{"formula": "AgBiO2", "sg": "R-3m", "xc": "DFT (PBE)", "volume of the unit cell (hexagonal axes, 12 atoms) [Å³]": 190.8}
{"formula": "AgCuAl", "sg": "I4mm", "xc": "DFT (PBEsol)", "volume of the unit cell [Å³]": 84.73, "number of atoms in the cell": 6, "volume per atom [Å³]": 14.12}
{"formula": "MgHgTe₂", "sg": "Fdd2, No. 43", "xc": "MS2", "volume of the unit cell [Å³]": 1087, "number of formula units Z": 8}
{"formula": "TiVMo₂C₄", "sg": "P3̄m1, No. 164", "xc": "DFT (r2SCAN)", "volume of the unit cell [Å³]": 78.80, "number of atoms in the cell": 8}
{"formula": "In₃Se", "sg": "Imm2, No. 44", "xc": "SevenNet-0 (machine-learned potential)", "remark": "doubtful: it relaxed to a cell whose proportions differ from the given one's by over 8%", "volume of the unit cell [Å³]": 226.9, "number of formula units Z": 2}
{"formula": "Ca3SeO6", "sg": "R-3", "xc": "r2SCAN+rVV10", "volume of the unit cell (hexagonal axes, 30 atoms) [Å³]": 361.4}
{"formula": "Hf₂CN", "sg": "P4/nmm, No. 129", "xc": "r2SCAN-L", "volume of the unit cell (Z = 2) [Å³]": 96.24, "volume per atom [Å³]": 12.03}
{"formula": "Pt₂Ga₂Bi", "sg": "I4/mmm, No. 139", "xc": "DFT (r2SCAN)", "volume of the unit cell [Å³]": 186.4, "number of atoms in the cell": 10, "volume per atom [Å³]": 18.64}
{"formula": "Zr₂Ni₂GaSb", "sg": "I4̄2d, No. 122", "xc": "DFT (PBEsol)", "volume of the unit cell [Å³]": 423.1, "number of atoms in the cell": 24}
{"formula": "ordered In₀.₅Ga₀.₅P₀.₅Sb₀.₅", "sg": "R3m, No. 160", "xc": "hybrid DFT (HSE06)", "volume of the unit cell (hexagonal axes, 24 atoms) [Å³]": 657.0}
{"formula": "Cd₃Te₂Cl₂", "sg": "Amm2, No. 38", "xc": "r2SCAN+rVV10", "volume of the unit cell (Z = 2) [Å³]": 454.0}
{"formula": "Ba₂LaAg₃O₇", "sg": "Pmmm, No. 47", "xc": "PET-OMat-S (machine-learned potential)", "volume of the unit cell [Å³]": 213.8, "number of atoms in the cell": 13, "volume per atom [Å³]": 16.45}
{"formula": "Ca2ZnAl3", "sg": "R-3m", "xc": "DFT (r2SCAN)", "volume of the unit cell (hexagonal axes) [Å³]": 372.8, "number of atoms in the cell": 18, "volume per atom [Å³]": 20.71}
{"formula": "CoGa₃", "sg": "P4₂/mnm, No. 136", "xc": "PBE0", "volume of the unit cell (16 atoms) [Å³]": 243.2}
{"formula": "LaMg6In2", "sg": "P4/mmm", "xc": "PBEsol+U", "volume of the unit cell (Z = 1) [Å³]": 219.8}
{"formula": "Ce2YRu2", "sg": "C2/c", "xc": "DFT (r2SCAN)", "volume of the unit cell (20 atoms) [Å³]": 452.2, "volume per atom [Å³]": 22.61}
{"formula": "ordered VGe₀.₅Sn₀.₅", "sg": "P3m1, No. 156", "xc": "DFT (PBE)", "volume of the unit cell (4 atoms) [Å³]": 78.22}
{"formula": "CoNi₃Ge₂Si₂", "sg": "Pm, No. 6", "xc": "DFT (PBE)", "volume of the unit cell [Å³]": 102.8, "number of formula units Z": 1}
{"formula": "CuBr₂", "sg": "Pa3̄, No. 205", "xc": "DFT-LDA", "remark": "doubtful", "volume of the unit cell [Å³]": 240.4, "number of atoms in the cell": 12}
{"formula": "Mg₂Cd₂HgSeTe₄", "sg": "Cm, No. 8", "xc": "MACE-MPA-0+D3(BJ) (machine-learned potential)", "volume of the unit cell [Å³]": 662.2, "number of formula units Z": 2}
{"formula": "KNaPH", "sg": "P3m1", "xc": "hybrid DFT (HSE06)", "volume of the unit cell (4 atoms) [Å³]": 92.90}
{"formula": "CaCdSe2", "sg": "P4/nmm", "xc": "r2SCAN+rVV10", "volume of the unit cell [Å³]": 193.6, "number of formula units Z": 2, "volume per atom [Å³]": 24.20}
{"formula": "Hf₂N₂Se", "sg": "Immm, No. 71", "xc": "MACE-MPA-0+D3(BJ) (machine-learned potential)", "volume of the unit cell [Å³]": 171.3, "number of formula units Z": 2}
{"formula": "andalusite (Al₂SiO₅)", "xc": "DFT (r2SCAN)", "volume of the unit cell [Å³]": 342.1, "number of formula units Z": 4}